| formula | space group | case | method | remark | result |
|---|---|---|---|---|---|
| Mg6ZrS8 | No. 225 | electron carriers | r2SCAN+SOC | - | Seebeck coefficient α for a doping density of 1e+18/cm³ at 900 K -770 μV/K; Seebeck coefficient α for a doping density of 1e+19/cm³ at 900 K -572 μV/K; Seebeck coefficient α for a doping density of 1e+20/cm³ at 900 K -374 μV/K; Seebeck coefficient α for a doping density of 1e+21/cm³ at 900 K -178 μV/K |
| Ag2GeF6 | No. 14 | electron carriers | r2SCAN+SOC | - | Seebeck coefficient α for a doping density of 1e+18/cm³ at 900 K -545 μV/K; Seebeck coefficient α for a doping density of 1e+19/cm³ at 900 K -348 μV/K; Seebeck coefficient α for a doping density of 1e+20/cm³ at 900 K -164 μV/K |
| Na3Rh(NO2)6 | No. 166 | electron carriers | r2SCAN+SOC | The electrons are so heavy that they may hop rather than move in bands, which the calculation assumes | Seebeck coefficient α for a doping density of 1e+18/cm³ at 900 K -836 μV/K; Seebeck coefficient α for a doping density of 1e+19/cm³ at 900 K -638 μV/K; Seebeck coefficient α for a doping density of 1e+20/cm³ at 900 K -439 μV/K; Seebeck coefficient α for a doping density of 1e+21/cm³ at 900 K -238 μV/K |
| LaNbO4 | No. 13 | mobile holes (h⁺) | r2SCAN+SOC | - | Seebeck coefficient α for a doping density of 1e+18/cm³ at 900 K 801 μV/K; Seebeck coefficient α for a doping density of 1e+19/cm³ at 900 K 603 μV/K; Seebeck coefficient α for a doping density of 1e+20/cm³ at 900 K 405 μV/K; Seebeck coefficient α for a doping density of 1e+21/cm³ at 900 K 216 μV/K |
| Sb2Se3 | No. 12 | mobile holes (h⁺) | HSE06+SOC | - | Seebeck coefficient α for a doping density of 1e+19/cm³ at 900 K 470 μV/K; Seebeck coefficient α for a doping density of 1e+20/cm³ at 900 K 302 μV/K; Seebeck coefficient α for a doping density of 1e+21/cm³ at 900 K 138 μV/K |
| Ba2GeS4 | No. 62 | mobile holes (h⁺) | r2SCAN+SOC | - | Seebeck coefficient α for a doping density of 1e+18/cm³ at 900 K 755 μV/K; Seebeck coefficient α for a doping density of 1e+19/cm³ at 900 K 557 μV/K; Seebeck coefficient α for a doping density of 1e+20/cm³ at 900 K 360 μV/K; Seebeck coefficient α for a doping density of 1e+21/cm³ at 900 K 172 μV/K |
| Ga3AlN4 | No. 6 | electron carriers | r2SCAN+SOC | - | Seebeck coefficient α for a doping density of 1e+18/cm³ at 900 K -447 μV/K; Seebeck coefficient α for a doping density of 1e+19/cm³ at 900 K -254 μV/K; Seebeck coefficient α for a doping density of 1e+20/cm³ at 900 K -96 μV/K |
| jadeite (NaAlSi2O6) | No. 15 | electron carriers | HSE06+SOC | - | Seebeck coefficient α for a doping density of 1e+18/cm³ at 900 K -529 μV/K; Seebeck coefficient α for a doping density of 1e+19/cm³ at 900 K -333 μV/K; Seebeck coefficient α for a doping density of 1e+20/cm³ at 900 K -151 μV/K |
| Ba2LaAg5S6 | No. 12 | electron carriers | HSE06+SOC | - | Seebeck coefficient α for a doping density of 1e+18/cm³ at 900 K -598 μV/K; Seebeck coefficient α for a doping density of 1e+19/cm³ at 900 K -400 μV/K; Seebeck coefficient α for a doping density of 1e+20/cm³ at 900 K -206 μV/K; Seebeck coefficient α for a doping density of 1e+21/cm³ at 900 K -54 μV/K |
| BaYCuTeSe2 | Cmcm | holes | r2SCAN+SOC | The undoped crystal's own electrons and holes change the coefficient by 10 μV/K or more up to 10¹⁸ per cm³ at 900 K, and the second set's often at heavier doping and lower temperature too. Those values hang on the gap, and on giving electrons and holes the same relaxation time. r2SCAN usually makes a gap too narrow. HSE06 gives these bands a gap of 1.32 eV | Seebeck coefficient α for a doping density of 1e+18/cm³ at 900 K 510 μV/K; Seebeck coefficient α for a doping density of 1e+19/cm³ at 900 K 416 μV/K; Seebeck coefficient α for a doping density of 1e+20/cm³ at 900 K 230 μV/K; Seebeck coefficient α for a doping density of 1e+21/cm³ at 900 K 85 μV/K |
| Ag2BeSnS4 | No. 121 | electron carriers | r2SCAN+SOC | The undoped crystal's own electrons and holes change the coefficient by 10 μV/K or more up to 10¹⁸ per cm³ at 900 K, and the second set's often at heavier doping and lower temperature too. Those values hang on the gap, and on giving electrons and holes the same relaxation time. r2SCAN usually makes a gap too narrow. HSE06 gives these bands a gap of 1.45 eV | Seebeck coefficient α for a doping density of 1e+18/cm³ at 900 K -389 μV/K; Seebeck coefficient α for a doping density of 1e+19/cm³ at 900 K -286 μV/K; Seebeck coefficient α for a doping density of 1e+20/cm³ at 900 K -150 μV/K |
| Al4SiO8 | No. 12 | mobile holes (h⁺) | HSE06+SOC | The holes are so heavy that they may hop rather than move in bands, which the calculation assumes | Seebeck coefficient α for a doping density of 1e+18/cm³ at 900 K 803 μV/K; Seebeck coefficient α for a doping density of 1e+19/cm³ at 900 K 604 μV/K; Seebeck coefficient α for a doping density of 1e+20/cm³ at 900 K 406 μV/K; Seebeck coefficient α for a doping density of 1e+21/cm³ at 900 K 208 μV/K |